Crystal  Space group  Case  Functional  Remark  Result
GaNbO4  C2/m  -  HSE06+BSE  -  binding energy of the lowest direct exciton 1.017 eV; energy of the lowest bright exciton 4.781 eV; refractive index at 589 nm with excitons 2.147
Nb10C7  C2/m  -  DFT (r2SCAN)  -  density 7.60 g/cm³; energy above competing phases 48 meV/atom; cohesive energy 7.53 eV/atom; states at Fermi level 0.34 per eV per atom
CaW2O6  C2/m  -  r²SCAN+U  -  rms displacement at 298 K (O, a) 0.087 Å; rms displacement at 298 K (O, b) 0.088 Å; rms displacement at 298 K (O, c) 0.092 Å
Rb3LiNp3Se8  R-3m  -  r²SCAN+rVV10  -  mean Bader charge (Rb) 0.81 e; mean Bader charge (Li) 0.91 e; mean Bader charge (Np) 1.91 e; mean Bader charge (Se) -1.13 e
Eu2Ir2GeC  Immm  -  DFT (r2SCAN)  -  electrons per atom (filled shells, Eu 5d) 1.5; band centre from the Fermi level (filled shells, Eu 5d) -3.32 eV; electrons per atom (filled shells, Eu 4f) 6.8; band centre from the Fermi level (filled shells, Eu 4f) -0.30 eV; electrons per atom (filled shells, Ir 5d) 7.8; band centre from the Fermi level (filled shells, Ir 5d) -3.26 eV
CsKSbF6  P3m1  -  hybrid DFT (HSE06)  -  density of states within about 0.2 eV of the Fermi level 0.424 states/eV per atom; shear modulus (Hill average) 3.34 GPa; Young's modulus (Hill average) 9.45 GPa; elastic constant C11 28.29 GPa; elastic constant C12 25.04 GPa; elastic constant C13 12.44 GPa
C2As2F12N2Te4  P21/c  at 1 GPa  HSE06+D3  -  lattice constant a 6.556 Å; lattice constant b 10.29 Å; lattice constant c 12.85 Å; density 3.945 g/cm³; mean distance to the nearest neighbour 1.798 Å; shortest distance from N to its first shell of neighbours 1.153 Å
NaBa4B3N6  Im-3m  free holes  r²SCAN + SOC  -  Seebeck coefficient at 900 K (doping 1e+18 per cm³) 801 μV/K; Seebeck coefficient at 900 K (doping 1e+19 per cm³) 603 μV/K; Seebeck coefficient at 900 K (doping 1e+20 per cm³) 407 μV/K; Seebeck coefficient at 900 K (doping 1e+21 per cm³) 223 μV/K
Cu8In7AlSe8S8  C2  (021) surface  DFT (r2SCAN)  -  surface energy 0.46 J/m²
solid solution of titanium in aluminum at a temperature of 550 K  -  -  DFT (r2SCAN)  -  volume added per dissolved atom 0.867 Å³
Na2BeS2  Ibam  -  hybrid DFT (HSE06)  -  calculated band gap 4.60 eV
NaCr(SeO4)2  C2/m  -  r²SCAN shifted to the HSE06 gap  -  refractive index at 589 nm (perpendicular to the bc plane) 1.77; refractive index at 589 nm (along b) 1.79; refractive index at 589 nm (along c) 1.81
W2O3(PO4)2  Pnnm  -  r²SCAN shifted to the HSE06 gap  -  refractive index at long wavelengths 1.96; electronic permittivity 3.83; refractive index at 589 nm 2.02; birefringence at long wavelengths 0.106; birefringence at 589 nm 0.108; Abbe number 22
InSb(100) (F-43m)/Te2SO7(010) (Pmn21)  -  -  r²SCAN+rVV10  -  work of separation 0.57 J/m²; shortest distance across 2.35 Å; interface dipole -2.17 eV
Zr4RhPd3  Pm  -  DFT (r2SCAN)  -  interband ε2 (0.5 eV) 70; interband ε2 (0.75 eV) 44; interband ε2 (1 eV) 32; interband ε2 (1.25 eV) 31; interband ε2 (1.5 eV) 26; interband ε2 (2 eV) 20
Chevrel-phase MgMo3Se4  P-1  -  r²SCAN + SOC  -  valence spin splitting 0.00 meV; valence spin splitting coefficient α 0.00 eV Å; conduction spin splitting 0.00 meV; conduction spin splitting coefficient α 0.00 eV Å
TiN(100) (Fm-3m)/NaScO2(10-14) (R-3m)  -  -  r²SCAN+rVV10  this method failed a lab check: work of separation  work of separation 0.565 J/m²
amorphous In20Ge17Te63  -  -  r²SCAN+rVV10  a learned potential made the glass; this method failed its lab check; its conductivities tend to be low  Allen-Feldman thermal conductivity (600 K) 0.139 W/(m K)
Ta8Tc  I4/mmm  -  DFT (r2SCAN)  -  plasma frequency 6.07 eV; rms Fermi velocity 5.22 ×10⁵ m/s; resistivity times mean free path 7.33 ×10⁻¹⁶ Ω m²; lowest plasma frequency 5.19 eV; highest plasma frequency 7.53 eV; resistivity times mean free path along best axis 4.59 ×10⁻¹⁶ Ω m²
WMo2Ni  I4/mmm  -  DFT (r2SCAN)  without LO-TO splitting  highest zone-center phonon frequency 224 cm⁻¹
AgSeS2O8  C2/m  -  r²SCAN+rVV10  -  net magnetic moment 0.00 μB per atom
SrIn3Sn  Cmcm  -  DFT (r2SCAN)  -  formation energy -0.35 eV per atom
TlIn(CO3)2  C2/c  -  DFT (r2SCAN)  -  elastic constant (C46) 6.3 GPa
Ba2Nb5O9  P4/mmm  F substituting for O (site 4 of 4), 1 in 18  hybrid DFT (HSE06)  -  density of states within about 0.4 eV of the Fermi level 0.150 states/eV per atom